At the PET-OMat-S (machine-learned potential) level, BiSnAg2Au2 (Cmcm) shows a formation energy of -0.07 eV atom⁻¹.

At the r2SCAN+rVV10 level, a trigonal Sb2Te(0001)/rhombohedral NaBiO3(0001) stack (remark: this method failed a lab check: work of separation) shows a work of separation (WoS) of 0.258 J m⁻².

At the r²SCAN level, Sc2AuZn (P4/mmm) shows an absorption cross section per particle volume (C_abs/V) for a small sphere immersed in water, 400 to 700 nm of 22 μm²/μm³ and an absorption cross section per particle volume (C_abs/V) for a small sphere immersed in water, 700 to 1350 nm of 7.8 μm²/μm³.

At the r²SCAN level, TaFe4Cu (F-43m) shows a Fe–Fe nearest-neighbor distance of 2.37 Å, a Fe–Cu nearest-neighbor distance of 2.78 Å and a Ta–Fe nearest-neighbor distance of 2.78 Å.

According to GGA-PBEsol, a (11-20)-oriented ThNa2P2 surface (P-3m1) (10.9 Å film) has an E_vac − E_VBM of 3.74 eV.

At the r2SCAN with hybrid band edges level, a-La0.7B0.3O1.09N0.27 on 4H-SiC (remark: a learned potential made the glass; this method failed a lab check: barrier for electrons) shows a conduction-band offset ΔEc (La0.7B0.3O1.09N0.27 relative to 4H-SiC) of 0.29 eV.

According to r2SCAN+rVV10, Pm-3m ScPt3(111) on P63/mmc Ta2GaC(0001) has a work of separation (WoS) of 5.17 J m⁻², a smallest cross-interface atomic separation of 2.56 Å and a work function difference (ScPt3 minus Ta2GaC) of -0.106 eV.

At the r2SCAN+rVV10 level, BaGe3Se4 (Pm) shows an energy offset between the first and second valence bands of 0.03 eV.

According to r²SCAN, Zr4Ir2Co (R-3m) (at 16 GPa) has a cell volume per atom of 17.8 Å3/atom.

According to HSE, K2TlIrBr6 (R-3) has a computed band gap of 2.68 eV.

According to r²SCAN, a (112)-oriented Zn3K3As2P surface (Cmcm) has a surface energy γ of 0.49 J m⁻².

According to r2SCAN with HSE06 band edges, the zinc vacancy (VZn) in defect spinel Ti3Zn2O8 (in the growth that favours it most) (remark: further charges may be stable) has a defect formation enthalpy with the Fermi energy at midgap of 2.18 eV.

At the PBEsol+D3 level, Zn2HgSSe2 (P3m1) shows a lowest optical phonon frequency at Γ (imaginary shown as negative) of 10.91 cm-1.

According to PET-OMat-S (machine-learned potential), SnRuLa (P4/nmm) has a C44 of 11.79 GPa and a Poisson's ratio from the Hill-averaged bulk and shear moduli of 0.320.

At the r²SCAN level, Sc3Au2Zn2 (Cmmm) shows a Fermi-level density of states g(EF) in the presence of SOC of 0.81 per eV per atom.

At the r2SCAN+rVV10 shifted to the HSE06 gap level, ThPbLi2Te4 (P2/m) shows a n (λ = 589 nm, E at 9° to a) of 3.45, a n (E ∥ b, λ = 589 nm) of 3.73 and a refractive index at 589 nm nearly normal to the ab plane of 3.80.

According to r2SCAN+rVV10, VKTe2 (C2/m) has a cell volume per atom of 29.0 Å3/atom.

At the r2SCAN+rVV10 level, ML MoTe2/graphite shows a work per unit area to rigidly separate the interface of 0.319 J m⁻², a height of the monolayer above the substrate surface of 3.676 Å, a work function Φ of the contact of 4.305 eV and a change in vacuum level upon adsorption of the 2D material of 0.284 eV.

At the r²SCAN level, Ti2Si3 (Fmmm) shows a number of electrons in occupied 3d states per Ti atom of 3.1, a DOS-weighted average of E − EF over occupied Ti 3d states of -2.21 eV, a number of electrons in occupied 3p states per Si atom of 2.9 and a DOS-weighted average of E − EF over occupied Si 3p states of -4.28 eV.

At the PBE0 level, cobalt diphosphide (P2_1/c) shows a cell volume per atom of 12.6 Å3/atom.

According to r²SCAN, a (116)-oriented Mn2MgSr2P2O2 surface (I-4m2) has a surface energy γ of 1.03 J m⁻².

According to r2SCAN+rVV10, TlCr2Se4 (P2/m) has a DOS-weighted average of E − EF over occupied Se 4p states of -2.63 eV.

At the r²SCAN level, In5LaBa4 (P4/mmm) (remark: metallic, and in good metals electrons carry most of the heat) shows a B/G ratio of 1.76, a longitudinal acoustic velocity of 2.94 km s⁻¹, a transverse speed of sound of 1.67 km s⁻¹, a mean acoustic wave velocity of 1.86 km s⁻¹, a Debye characteristic temperature of 166 K and a minimum lattice thermal conductivity of 0.31 W/(m K).

According to vdW-DF2, SnGe2C (P3m1) has an electronic density of states near the Fermi level (within about 0.2 eV) of 0.316 states/eV per atom.

According to PBE0, Al on Hf's site next to Zr on Hf's site in monoclinic HfO2 (P21/c) (remark: the host may rearrange around Al_Hf–Zr_Hf(+1)) has a trap level Et − Ev (+1/0) of 0.86 eV.

At the r²SCAN level, Zr4HfN (C2/c) shows a density of 7.72 g/cm^3, a signed distance to the hull of all other phases (positive above) of 13 meV per atom, an E_coh of 6.35 eV atom⁻¹ and a density of states at the Fermi level of 0.62 per eV per atom.

According to r²SCAN, the (010) surface of Mg3Au2Zn (Cmmm) has a work function Φ of 3.89 eV.

At the r²SCAN level, Re3Na2S6 (C2/c) shows a S–S nearest-neighbor distance of 2.11 Å, a Re–S nearest-neighbor distance of 2.39 Å and a Na–S nearest-neighbor distance of 2.79 Å.

According to r2SCAN+rVV10, Pb2BaO2Te (P2_1/m) has a pressure derivative of the band gap of -68.7 meV/GPa, a computed derivative of the band gap with respect to ln V of 1.94 eV and a hydrostatic bulk modulus of 28.2 GPa.

According to r²SCAN, a (311)-oriented NiWTi2 surface (Fm-3m) (no spin) has a surface energy γ of 2.64 J m⁻².

According to r²SCAN, calcium titanate (P4mm) has a distance to the convex hull of 55 meV per atom, an E_coh of 6.45 eV atom⁻¹ and a density of 3.85 g/cm^3. As measured, CaTiO3 (perovskite, Pnma) has a density of 4.03 g/cm³ (293 K).

At the r²SCAN level, Zr2Y2N3 (R-3m) shows a cell volume per atom of 15.4 Å3/atom.